{"compound": "MgPt12B4", "space_group": "Im-3", "method": "r²SCAN", "density of states at the Fermi level with spin-orbit coupling [per eV per atom]": 0.54, "E_coh (SOC) [eV/atom]": 5.44}
{"compound": "La2ZnIrO6", "space_group": "P21/c", "method": "HSE06", "electronic part of the relative permittivity (εel)": 5.23, "refractive index": 2.29, "optical anisotropy Δn": 0.051, "below-bandgap Fresnel reflectance": 0.153, "electronic part of the polarisability (αel) [Å³ per formula unit]": 17.6}
{"compound": "Ni2YSrSi4", "space_group": "Amm2", "method": "r²SCAN", "yttrium 4d occupation number per atom": 2.2, "Y 4d-band center vs. EF (occupied states) [eV]": -2.83, "nickel 3d occupation number per atom": 8.9, "Ni 3d-band center vs. EF (occupied states) [eV]": -2.44, "silicon 3p occupation number per atom": 3.1, "Si 3p-band center vs. EF (occupied states) [eV]": -3.36}
{"compound": "Zn5Mn", "space_group": "Cmmm", "method": "PBEsol", "longitudinal wave velocity of the polycrystalline aggregate [km/s]": 4.716, "polycrystalline transverse sound velocity [km/s]": 2.558, "Debye temperature from elastic constants [K]": 358.5}